According to r2SCAN meta-GGA, CaRh2In5 (space group Immm) has an interband ε2 (0.5 eV) of 63, an interband ε2 (0.75 eV) of 50, an interband ε2 (1 eV) of 40, an interband ε2 (1.25 eV) of 27, an interband ε2 (1.5 eV) of 22 and an interband ε2 (2 eV) of 18.

According to r2SCAN meta-GGA, tetragonal NaEuCu₂F₈ (space group No. 97) has a site moments (Eu) of 5.95 μB, a site moments (Cu) of 0.75 μB and a site moments (F) of 0.05 μB.

At the r2SCAN meta-GGA level, rhombohedral cadmium phosphite (space group No. 148) shows a shear modulus of 24.1 GPa, a Young's modulus of 64.6 GPa, a Poisson ratio of 0.34, a density of 4.29 g/cm³, a hydrostatic bulk modulus of 67.4 GPa and a universal anisotropy index of 0.60.

According to r2SCAN with HSE06's shift, amorphous Ta₂₇.₁Al₂O₇₀.₈ (remark: a learned potential made the glass) has a theoretical Tauc gap of 4.703 eV and a refractive index at 633 nm of 2.103.